zirconium silicate (ZrSiO4) [I-4m2] by r2SCAN → density 4.447 g/cm³, ⟨d_NN⟩ 1.828 angstrom, lattice constant a 3.723 angstrom, c lattice constant 9.876 angstrom, average of the 6 shortest interatomic distances from the Si site 1.833 angstrom; vs experimental value: ZrSiO4 (zircon, I41/amd): density = 4.7 g/cm³ (298 K)
Ga2CuCa2 [C2/m] by r2SCAN → spectral width of the hyperbolic regime 0.00 eV, mean interband ε″ (800–2500 nm) 34
Rh2Zr3Y2 [C2/c] by r2SCAN → B_0 85 GPa
BiMoTi [Cmcm] by r2SCAN+rVV10 → bare plasma frequency ω_pl 3.42 eV, rms Fermi velocity ⟨v_F²⟩^(1/2) 3.15 ×10⁵ m/s, figure of merit ρ_0λ 15.3 ×10⁻¹⁶ Ω m², lowest plasma frequency ω_p 0.89 eV, highest plasma frequency ω_p in any direction 4.16 eV, resistivity scaling figure of merit ρλ for the best axis 10.4 ×10⁻¹⁶ Ω m²
Sb8Te9 [R-3m] by r2SCAN + spin-orbit coupling (remark: The undoped crystal's own electrons and holes change the coefficient by 10 μV/K or more up to 10¹⁹ per cm³ at 300 K, up to 10²⁰ at 600 K and up to 10²⁰ at 900 K, and the second set's often at heavier doping and lower temperature too. Those values, of which some even have their sign reversed, hang on the overlap, and on giving electrons and holes the same relaxation time. r2SCAN can close a real gap. HSE06 gives these bands no gap) → intrinsic Seebeck coefficient along the a axis at 300 K 54 μV/K
W(100)/single-layer MoSi2N4 junction by r2SCAN+rVV10 → unrelaxed work of separation W_sep 1.056 J m⁻², interfacial separation d_int 2.35 angstrom, contact work function 4.187 eV, vacuum level with the sheet relative to that without it -0.725 eV
AlIn3O6 [R-3], Na_i defect by a hydrogen-like model (on r2SCAN's band mass) (remark: a hydrogen-like estimate) → donor energy level below the bottom of the conduction band 0.03 eV, deepest defect level measured from the nearest band edge 0.03 eV
Hf3CS3 [P21/m] by r2SCAN → zz component of the C electric-field-gradient tensor in its principal axis system -0.13 ×10²¹ V/m², C quadrupolar asymmetry parameter η_Q 0.55
pyrochlore lanthanum zirconate, +2.4% biaxial strain parallel to (111) by HSE06+BSE (remark: doubtful) → exciton binding energy (lowest direct state) 0.463 eV, refractive index at 589 nm including excitonic effects 2.141
Eu2H2BrCl [P4mm] by HSE06 → theoretical E_gap 2.41 eV
Mg3IrSi3 [C2/m] by r2SCAN → reflectance trough wavelength 560 nm, reflectance at the dip minimum 48 %
CeRbSe4 [P4/nbm] by r2SCAN+rVV10 shifted to the HSE06 gap → theoretical E_onset − E_g 0.66 eV, photon energy at which the direct absorption coefficient reaches 10 μm⁻¹ 2.25 eV, direct absorption coefficient at 589 nm 0.00 per μm, ideal solar conversion efficiency of a 0.5 micron thick PV cell without phonon-assisted absorption 11.2 %